{"compound": "scandium sulfide ScS", "space_group": "P6_3/mmc", "method": "r²SCAN", "θD^el [K]": 547.4}
{"compound": "ordered Cd0.25Hg0.25Zn0.5S", "space_group": "R3m", "method": "PBEsol", "θD^el [K]": 246.7}
{"compound": "ordered InP0.8Sb0.2", "space_group": "Cm", "method": "PBEsol", "θD^el [K]": 266.1}
{"compound": "TaSi3C4", "space_group": "Amm2", "method": "PBEsol", "θD^el [K]": 652.9}
{"compound": "ordered PbS0.2Te0.8", "space_group": "R-3m", "method": "PBEsol", "θD^el [K]": 190.9}
{"compound": "Ga3BNAs3", "space_group": "Cm", "method": "PBEsol", "θD^el [K]": 369.0}
{"compound": "Li3AgI4", "space_group": "I-42m", "method": "PBEsol", "θD^el [K]": 116.6}
{"compound": "HfSn7B4N4", "space_group": "Cm", "method": "PET-OMat-S (machine-learned potential)", "θD^el [K]": 231.4}